InTi2F8 [Immm] was studied in r2SCAN+U, where its spin polarisation of current equals 100 %.
Within r2SCAN+rVV10, NbHTeS [R3m] is found to have a hole mass (in the ab plane) of 0.65 m_e and a hole mass (along c) of 0.89 m_e.